{"compound": "TiNiP2", "space_group": "Pnma", "method": "DFT-r2SCAN", "remark": "metallic, and in good metals electrons carry most of the heat", "bulk over shear modulus": 1.62, "longitudinal sound speed [km/s]": 7.29, "transverse sound speed [km/s]": 4.24, "mean sound speed [km/s]": 4.70, "Debye temperature [K]": 592, "minimum lattice thermal conductivity [W/(m K)]": 1.6}
{"compound": "VRhAs", "space_group": "Pnma", "method": "DFT-r2SCAN", "bulk over shear modulus": 1.96, "longitudinal sound speed [km/s]": 5.77, "transverse sound speed [km/s]": 3.18, "mean sound speed [km/s]": 3.54, "Debye temperature [K]": 431, "minimum lattice thermal conductivity [W/(m K)]": 1.1}
{"compound": "weberite-type La3TaO7", "space_group": "Cmcm", "method": "DFT-r2SCAN", "bulk over shear modulus": 1.99, "longitudinal sound speed [km/s]": 5.95, "transverse sound speed [km/s]": 3.26, "mean sound speed [km/s]": 3.64, "Debye temperature [K]": 437, "minimum lattice thermal conductivity [W/(m K)]": 1.1}
{"compound": "Mg4Pt2InSi", "space_group": "P-6m2", "method": "DFT-r2SCAN", "remark": "metallic, and in good metals electrons carry most of the heat", "bulk over shear modulus": 1.91, "longitudinal sound speed [km/s]": 4.82, "transverse sound speed [km/s]": 2.68, "mean sound speed [km/s]": 2.98, "Debye temperature [K]": 337, "minimum lattice thermal conductivity [W/(m K)]": 0.82}
{"compound": "InSn2Bi", "space_group": "P4/mmm", "method": "r2SCAN+rVV10", "remark": "metallic, and in good metals electrons carry most of the heat", "bulk over shear modulus": 4.80, "longitudinal sound speed [km/s]": 2.76, "transverse sound speed [km/s]": 1.11, "mean sound speed [km/s]": 1.26, "Debye temperature [K]": 124, "minimum lattice thermal conductivity [W/(m K)]": 0.30}
{"compound": "Mg4Pt5In", "space_group": "P4/mmm", "method": "DFT-r2SCAN", "remark": "metallic, and in good metals electrons carry most of the heat", "bulk over shear modulus": 2.28, "longitudinal sound speed [km/s]": 4.25, "transverse sound speed [km/s]": 2.24, "mean sound speed [km/s]": 2.50, "Debye temperature [K]": 296, "minimum lattice thermal conductivity [W/(m K)]": 0.77}
{"compound": "SrCu4Au3O12", "space_group": "Im-3", "method": "DFT-r2SCAN", "remark": "metallic, and in good metals electrons carry most of the heat", "bulk over shear modulus": 2.17, "longitudinal sound speed [km/s]": 5.76, "transverse sound speed [km/s]": 3.08, "mean sound speed [km/s]": 3.44, "Debye temperature [K]": 467, "minimum lattice thermal conductivity [W/(m K)]": 1.4}
{"compound": "Y6Zn5In", "space_group": "Immm", "method": "DFT-r2SCAN", "remark": "metallic, and in good metals electrons carry most of the heat", "bulk over shear modulus": 1.67, "longitudinal sound speed [km/s]": 4.49, "transverse sound speed [km/s]": 2.59, "mean sound speed [km/s]": 2.87, "Debye temperature [K]": 299, "minimum lattice thermal conductivity [W/(m K)]": 0.66}